DFT results

## Ba3Mg2Sn9 (Immm)
r²SCAN results
electrons per atom (filled shells, Ba 5p): 6.0
band centre from the Fermi level (filled shells, Ba 5p): -14.52 eV
electrons per atom (filled shells, Sn 5s): 1.6
band centre from the Fermi level (filled shells, Sn 5s): -7.31 eV
electrons per atom (filled shells, Sn 5p): 3.0
band centre from the Fermi level (filled shells, Sn 5p): -2.79 eV

## Ta2Te4Ti (C2/m)
r²SCAN results
electrons per atom (filled shells, Te 5p): 4.3
band centre from the Fermi level (filled shells, Te 5p): -3.68 eV

## LiFeHP2O7 (P-1)
r2SCAN+U results
electrons per atom (filled shells, Fe 3d): 6.2
band centre from the valence band top (filled shells, Fe 3d): -3.16 eV
electrons per atom (filled shells, H 1s): 0.3
band centre from the valence band top (filled shells, H 1s): -9.25 eV
electrons per atom (filled shells, P 3p): 1.0
band centre from the valence band top (filled shells, P 3p): -7.05 eV

## Hf5In6Ti (Immm)
r²SCAN results
electrons per atom (filled shells, Hf 5d): 3.1
band centre from the Fermi level (filled shells, Hf 5d): -1.81 eV
electrons per atom (filled shells, Ti 3d): 2.8
band centre from the Fermi level (filled shells, Ti 3d): -1.25 eV
electrons per atom (filled shells, In 5s): 1.0
band centre from the Fermi level (filled shells, In 5s): -6.38 eV

## Zn2Pt2O7 (Fd-3m)
r²SCAN results
electrons per atom (filled shells, Zn 3d): 9.9
band centre from the Fermi level (filled shells, Zn 3d): -4.99 eV
electrons per atom (filled shells, Pt 5d): 7.3
band centre from the Fermi level (filled shells, Pt 5d): -4.38 eV
electrons per atom (filled shells, O 2p): 4.9
band centre from the Fermi level (filled shells, O 2p): -3.44 eV

## AmFeKO6Sr (F-43m)
r2SCAN+U results
electrons per atom (filled shells, Am 5f): 5.8
band centre from the valence band top (filled shells, Am 5f): -1.82 eV
electrons per atom (filled shells, O 2p): 4.9
band centre from the valence band top (filled shells, O 2p): -2.49 eV

## Ba5P2Pb (I4/mcm)
r2SCAN+rVV10 results
electrons per atom (filled shells, P 3p): 4.9
band centre from the valence band top (filled shells, P 3p): -1.84 eV

## GaPt6Zn (P4/mmm)
r²SCAN results
electrons per atom (filled shells, Pt 5d): 9.0
band centre from the Fermi level (filled shells, Pt 5d): -3.38 eV
electrons per atom (filled shells, Zn 3d): 10
band centre from the Fermi level (filled shells, Zn 3d): -7.02 eV
electrons per atom (filled shells, Ga 4s): 1.3
band centre from the Fermi level (filled shells, Ga 4s): -6.78 eV

## Mg2SnSe4 (Pnma)
r2SCAN+rVV10 results
electrons per atom (filled shells, Sn 5s): 1.2
band centre from the valence band top (filled shells, Sn 5s): -7.87 eV
electrons per atom (filled shells, Sn 5p): 2.1
electrons per atom (filled shells, Se 4p): 4.9
band centre from the valence band top (filled shells, Se 4p): -1.91 eV

## Li2PPd3 (R-3m)
r²SCAN results
electrons per atom (filled shells, Pd 4d): 9.4
band centre from the Fermi level (filled shells, Pd 4d): -2.99 eV
electrons per atom (filled shells, P 3p): 3.8
band centre from the Fermi level (filled shells, P 3p): -4.24 eV

## PSeTe2Y4 (P2/m)
r2SCAN+rVV10 results
electrons per atom (filled shells, Y 4d): 2.2
electrons per atom (filled shells, P 3p): 3.9
band centre from the Fermi level (filled shells, P 3p): -3.60 eV
electrons per atom (filled shells, Te 5s): 1.6
band centre from the Fermi level (filled shells, Te 5s): -12.51 eV
electrons per atom (filled shells, Te 5p): 4.6

## MgCoCl4·8H2O (P-1)
r2SCAN+U+rVV10 results
electrons per atom (filled shells, Co 3d): 7.2
band centre from the valence band top (filled shells, Co 3d): -2.24 eV
electrons per atom (filled shells, O 2p): 5.1
band centre from the valence band top (filled shells, O 2p): -4.42 eV
electrons per atom (filled shells, H 1s): 0.4
band centre from the valence band top (filled shells, H 1s): -7.22 eV